DFT results

Formula; Space group; Case; Method; Remark; Result
Sr2RuIrSi2; P-4m2; -; r2SCAN meta-GGA; -; "electrons per atom (filled shells, Ru 4d) 7.7; band centre from the Fermi level (filled shells, Ru 4d) -2.57 eV; electrons per atom (filled shells, Ir 5d) 8.2; band centre from the Fermi level (filled shells, Ir 5d) -3.42 eV; electrons per atom (filled shells, Si 3p) 3.1; band centre from the Fermi level (filled shells, Si 3p) -3.32 eV"
rhombohedral Pu2BrCl4; R-3m; -; r²SCAN+U; -; states at the Fermi level 1.18 per eV per atom
α-Si3N4; P31c; Sr on Si's site, site 6c at 0.08 0.51 0; r²SCAN with HSE06 band edges; -; "transition level above valence band (-1/-2) 3.18 eV; transition level below conduction band (-1/-2) 2.96 eV"
tetragonal Ag8Ge; I4/mmm; -; r2SCAN meta-GGA; -; "colour CIELAB (L*) 91; colour CIELAB (a*) 1; colour CIELAB (b*) 4; colour CIELAB (C*) 4"
trigonal MgHg7SSe7; P3m1; fixed MgCd7SSe7 cell; PET-MAD-S 1.6 (machine-learned potential); without LO-TO splitting; highest zone-center phonon 306 cm⁻¹
trigonal EuMg2Sb2; P-3m1; -; r²SCAN+rVV10; -; "field gradient Vzz (Eu) -0.21 ×10²¹ V/m²; field gradient's asymmetry (Eu) 0.00; quadrupole coupling size (Eu) 4.54 MHz; highest NQR line (Eu) 1.36 MHz; field gradient Vzz (Mg) 0.042 ×10²¹ V/m²; field gradient's asymmetry (Mg) 0.00"
monoclinic La5Sn2O12; C2/m; -; r2SCAN meta-GGA; -; volume 15.9 Å³ per atom
SrO(100) grown on tetragonal PbTiO3(100); -; -; r²SCAN+rVV10 with HSE06 band edges; -; "valence offset (film less substrate) -0.59 eV; conduction offset (film less substrate) 1.33 eV"
K2NiF4-type distrontium ruthenate; -; -; r²SCAN+rVV10; -; magnetic moment 0.03 μB per atom
tetragonal ordered Ba0.75Sr0.25B6; P4/mmm; -; r2SCAN meta-GGA; -; "electrons per atom (filled shells, Ba 5p) 5.9; band centre from the Fermi level (filled shells, Ba 5p) -12.32 eV; electrons per atom (filled shells, B 2p) 2.5; band centre from the Fermi level (filled shells, B 2p) -4.11 eV"
Na2B29; Imm2; -; r2SCAN meta-GGA; -; "colour CIELAB (L*) 57; colour CIELAB (a*) -2; colour CIELAB (b*) -3; colour CIELAB (C*) 3"
Bi2Si3O9; P63/m; P on Si's site; r²SCAN with HSE06 band edges; -; "zero phonon line (hole capture at charge 0) 3.94 eV; relaxation energy (hole capture at charge 0) 1.34 eV; mean phonon energy (hole capture at charge 0) 54 meV; lower bound on the Huang Rhys factor (hole capture at charge 0) 24.7; classical barrier to nonradiative capture (hole capture at charge 0) 1.26 eV; emission peak if radiative (hole capture at charge 0) 2.60 eV"
TiPtSi; F-43m; at 6 GPa; HSE06 hybrid DFT; -; calculated smallest direct gap 2.703 eV
KN3(100) grown on cubic ZnS(110); -; -; r²SCAN+rVV10 with HSE06 band edges; -; "valence offset (film less substrate) -0.787 eV; conduction offset (film less substrate) 1.33 eV"
CuZn3O3; P4/nmm; -; r2SCAN meta-GGA; -; formation energy -1.11 eV per atom
orthorhombic rubidium metaarsenite; Pbcm; at 300 kelvin; r2SCAN meta-GGA; -; "frequency below which heat is carried in 100 nm grains (50%) 55 cm-1; frequency below which heat is carried in 100 nm grains (90%) 477 cm-1"
tetragonal HfCrPd6; P4/mmm; -; DFT (PBEsol); -; magnetic moment 0.35 μB per atom
a-(Na2O)0.2(SiO2)0.8; -; -; r²SCAN+rVV10; "a learned potential made the glass; this method failed its lab check; its conductivities tend to be low"; "Allen-Feldman thermal conductivity (100 K) 0.416 W/(m K); Allen-Feldman thermal conductivity (150 K) 0.560 W/(m K); Allen-Feldman thermal conductivity (200 K) 0.655 W/(m K); Allen-Feldman thermal conductivity (250 K) 0.723 W/(m K); Allen-Feldman thermal conductivity (400 K) 0.842 W/(m K); Allen-Feldman thermal conductivity (500 K) 0.886 W/(m K)"
tetragonal KRaBiO4; I4mm; -; r2SCAN meta-GGA; -; "field gradient Vzz (Bi) -44.9 ×10²¹ V/m²; field gradient's asymmetry (Bi) 0.00; quadrupole coupling size (Bi) 458 MHz; highest NQR line (Bi) 76.3 MHz"
FeMoCoPt; P4/nmm; 1 + 1 superlattice; BEEF-vdW; -; volume 13.7 Å³ per atom
KHBr; C2/m; -; r²SCAN+rVV10 shifted to the HSE06 gap; -; "onset of direct absorption at 1 per μm 6.21 eV; calculated onset above band gap 0.01 eV; onset of direct absorption at 10 per μm 6.45 eV; direct absorption at 589 nm 0.00 per μm; efficiency of an ideal solar cell 0.5 μm thick by direct absorption 0.0 %"
NiPd4Zn5; P4/mmm; -; r2SCAN meta-GGA; -; "unscreened plasma energy of free electrons 6.70 eV; least unscreened plasma energy over polarisations 5.14 eV; lowest plasmon 11.96 eV; plasmonic quality −ε1/ε2 at 633 nm 0.51; sunlight absorbed by an opaque piece 32 %; daylight through a 10 nm film 37 %"
YAG (Y3Al5O12); Ia-3d; Hf on Y's site, in the growth that favours it most; r²SCAN with HSE06 band edges; further charges may be stable; formation energy with Fermi level in mid gap -1.13 eV
triclinic BaCa2CuF8; P-1; -; r²SCAN+U; -; "mean Bader basin volume (Ba) 23.6 Å³; mean Bader basin volume (Ca) 12.0 Å³; mean Bader basin volume (Cu) 11.4 Å³; mean Bader basin volume (F) 15.1 Å³"
interface between TiAl(101) and Mg-ended KMgF3(001); -; -; r²SCAN+rVV10; this method failed a lab check: a work of adhesion's change between two substrates; "work of separation 0.600 J/m²; work of adhesion (at most twice the metal's surface energy) 0.603 J/m²; contact angle 135 degrees"
tetragonal Sr4BiSbO; I4mm; -; r²SCAN with spin–orbit coupling; The undoped crystal's own electrons and holes change the coefficient by 10 μV/K or more up to 10¹⁸ per cm³ at 900 K, and the second set's often at heavier doping and lower temperature too. Those values hang on the gap, and on giving electrons and holes the same relaxation time. r2SCAN usually makes a gap too narrow. HSE06 gives these bands a gap of 1.11 eV; "undoped conductivity over relaxation time (600 K) 0.00030 ×10¹⁸ per Ω m s; undoped conductivity over relaxation time (900 K) 0.012 ×10¹⁸ per Ω m s"
Pt(100)/ZnGa2Te4(100) interface; -; -; r²SCAN+rVV10 with HSE06 band edges; this method failed a lab check: a barrier's change between two metals on one substrate; "electron barrier 1.32 eV; hole barrier 0.222 eV"
rhombohedral Au4AlP10; R3m; -; r2SCAN meta-GGA; -; "field gradient Vzz (Al) -1.68 ×10²¹ V/m²; field gradient's asymmetry (Al) 0.00; quadrupole coupling size (Al) 5.95 MHz; highest NQR line (Al) 1.78 MHz"
K2HgTiO4; C2; -; r2SCAN meta-GGA; -; "nearest neighbours (Ti–O) 1.78 Å; nearest neighbours (Hg–O) 2.04 Å; nearest neighbours (K–O) 2.57 Å"
cubic IrBiS; P2_13; -; DFT-LDA; -; volume 19.0 Å³ per atom
Co11Ni2Pd3; Pm-3m; double counting: fixed, bands: pbesol, kelvin: 600; PBEsol+DMFT at 600 K with a fixed double counting, paramagnetic; -; "paramagnet's gap by DMFT 0.0 eV; mass enhancement by DMFT 6.43; electronic heat capacity coefficient γ by DMFT, per formula unit 644.3 mJ/(mol K²); paramagnet's largest lasting local moment along one axis by DMFT 1.61 μB; largest instantaneous local moment along one axis by DMFT 1.88 μB"
trigonal La2Ir; P-3m1; -; r2SCAN meta-GGA; -; "lattice constant a 4.249 Å; lattice constant c 6.819 Å; density 7.321 g/cm³; mean distance to the nearest neighbour 2.869 Å"